Computed values

orthorhombic NaBiZr2O6 (Imm2) by MACE-MPA-0 (machine-learned potential) → conventional cell volume 278.6 Å³, number of atoms in the cell 20
orthorhombic MgLiVO4 (Cmcm) by r2SCAN+D3(BJ)-ATM → conventional cell volume 296.6 Å³, number of formula units Z 4, volume per atom 10.59 Å³